Simulation summary

compound, space group, theory, remark, result
MnInScSe3, "Cmcm, orthorhombic", PET-OMat-S (machine-learned potential), not the ground state, conventional cell volume 609.4 Å³; number of formula units Z 4
KBiCrO3, Imm2, MACE-MPA-0 (machine-learned potential), doubtful: it relaxed to a cell whose proportions differ from the given one's by over 8%, conventional cell volume 186.1 Å³; number of formula units Z 2
CsAsCl6, "F-43m, cubic", DFT-r2SCAN, -, conventional cell volume (Z = 4) 1091 Å³; volume per atom 34.10 Å³
V2Te3, "R-3, rhombohedral", DFT-PBE, -, conventional cell volume (hexagonal axes) 749.7 Å³; number of atoms in the cell 30
Bi2Sb4Se2Te7, "C2/m, monoclinic", PET-MAD-S 1.6+D3(BJ) (machine-learned potential), -, conventional cell volume 969.3 Å³; number of atoms in the cell 30; volume per atom 32.31 Å³
Sr2Pt4AuSb3, P-4m2, DFT-r2SCAN, -, conventional cell volume 228.2 Å³; number of atoms in the cell 10; volume per atom 22.82 Å³
Sb2SeTe2, "R3m, rhombohedral", MACE-MPA-0+D3(BJ) (machine-learned potential), -, conventional cell volume (hexagonal axes) 442.5 Å³; number of atoms in the cell 15
Ag2CaBaP2, "P-3m1, trigonal", DFT-r2SCAN, -, conventional cell volume 139.9 Å³; number of atoms in the cell 6
CoKO2, "P4/nmm, tetragonal", DFT-PBE, -, conventional cell volume 117.3 Å³; number of atoms in the cell 8
Dy6H8O3Cl4, "P3m1, trigonal", r2SCAN+rVV10, -, conventional cell volume (21 atoms) 300.9 Å³
C10H8Br2Cl2P2Pt, "P-1, triclinic", r2SCAN+D3(BJ), -, conventional cell volume (25 atoms) 343.7 Å³
AlZn4Pt2Si, "P-6m2, hexagonal", DFT-PBEsol, -, conventional cell volume (8 atoms) 120.7 Å³